Computed values

perovskite LaNiO₃ (space group No. 167), (0001) facet, terminated by Ni over LaO₃; DFT-r2SCAN; work function 4.0 eV
tetragonal CoGa₃ (space group No. 136), (100) facet, t_film = 12.4 Å; DFT-PBEsol; work function 4.5 eV
cubic Zr₃PbC (space group No. 221), (111) facet; DFT-r2SCAN; work function 3.8 eV
B2 TiCo, (110) facet, spin polarization neglected; DFT-r2SCAN; work function 4.1 eV
Ti4CuBi2 (space group I4/mcm), (101) surface, 8.7 Å film; HISS; work function 3.8 eV
tetragonal HfAu (space group No. 129), (001) facet, terminated by Au over Hf; DFT-r2SCAN; work function 4.7 eV
cubic Pd₅Se₈ (space group No. 216), (100) facet; DFT-r2SCAN; work function 5.3 eV
orthorhombic TiV₂Mn (space group No. 71), (100) facet, t_film = 4.4 Å; DFT-PBEsol (remark: doubtful); work function 3.8 eV
orthorhombic Th₂Tc₃CoSi₄ (space group No. 68), (132) facet, spin polarization neglected; DFT-r2SCAN; work function 4.0 eV
cubic BaMoO₃, (110) facet, terminated by half a layer of O over BaMoO; DFT-r2SCAN; work function 3.7 eV
tetragonal FePd₆Bi (space group No. 123), (113) facet; DFT-r2SCAN; work function 4.6 eV
tetragonal WSi (space group No. 129), (001) facet; DFT-r2SCAN; work function 4.2 eV
Sr3Zn2Sn4 (space group C2/m), (010) surface, 9.3 Å film; DFT-r2SCAN; work function 3.3 eV
rhombohedral ScTiN₂ (space group No. 166), (0001) facet, terminated by half a layer of Sc over N; DFT-r2SCAN; work function 3.6 eV
monoclinic Mn₂TiS₄ (space group No. 8), (010) facet, t_film = 8.0 Å; DFT-PBEsol (remark: doubtful); work function 5.0 eV
tetragonal Mg₂TiAu₃ (space group No. 123), (110) facet, t_film = 8.9 Å; DFT-r2SCAN; work function 4.0 eV
ScIrBi (space group F-43m), (110) surface, 4.5 Å film; DFT (LDA); work function 4.0 eV
monoclinic ordered NiGe₀.₂₅Si₀.₇₅ (space group No. 6), (10-1) facet, terminated by half a layer of Si over Ge; DFT-r2SCAN; work function 4.8 eV
orthorhombic Zr₆ReZn₅ (space group No. 65), (010) facet; DFT-r2SCAN; work function 4.2 eV
hexagonal MgAg₃ (space group No. 194), (0001) facet, t_film = 7.1 Å; AM05; work function 4.0 eV
BiMnO3 (space group C2/c), (001) surface, ending in half a plane of Mn over O; DFT-r2SCAN; work function 3.5 eV
tetragonal FeCo₂Rh₂ (space group No. 83), (211) facet; DFT-r2SCAN; work function 4.8 eV
orthorhombic MnCoB (space group No. 62), (013) facet; DFT-r2SCAN; work function 4.6 eV
hexagonal PrPt₄B (space group No. 191), (10-10) facet, terminated by PtB over 4 Pt; DFT-r2SCAN; work function 5.4 eV